crystal, space group, method, result
YNiSi2, Immm, r²SCAN, formation enthalpy -0.78 eV/atom
tetragonal FeH8Hf, "I-4m2, tetragonal", GGA-PBE, computed band gap 1.22 eV
cubic AlMo3, "Pm-3m, cubic", GGA-PBEsol, volume per atom 15.1 Å3/atom
monoclinic AlNaO6Pd2, "Cm, monoclinic", r2SCAN+rVV10, bulk modulus K 72 GPa